DFT-r2SCAN run on Sc4MgO [C2/c] finished: K_0 = 67 GPa
DFT-r2SCAN run on L21 PrCu2In finished: reflectivity at 450 nm = 46 %, reflectivity at 550 nm = 55 %, reflectivity at 633 nm = 52 %, reflectivity at 650 nm = 51 %